First-principles data

- zinc telluride in P6_3mc: Stillinger-Weber (force field) unit cell volume (16 atoms) 454.2 Å³
- Mg-Nb-Ga compound MgNbGa2 in P4/mmm: r2SCAN unit cell volume (Z = 1) 65.80 Å³, volume per atom 16.45 Å³
- mu-Nb7Co6: PET-OMAD-S (machine-learned potential) cell volume V (hexagonal axes, 39 atoms) 540.0 Å³, volume per atom 13.85 Å³
- hafnium niobium oxide (HfNbO4) in P-4m2: PBEsol unit cell volume 63.22 Å³, number of atoms in the cell 6
- KIrS2 in R3m: PBEsol conventional cell volume (hexagonal axes, Z = 3) 237.2 Å³, volume per atom 19.77 Å³
- Hf-Al compound HfAl2 in Fd-3m: r2SCAN conventional cell volume (Z = 8) 410.6 Å³
- Lu-Ru-Ni compound Lu2RuNi3 in R-3m: PET-OMat-S (machine-learned potential) volume of the unit cell (hexagonal axes, 18 atoms) 275.0 Å³
- yttrium indium aluminum nitride (YInAlN3) in P3m1: PBEsol unit-cell volume 70.35 Å³, number of formula units Z 1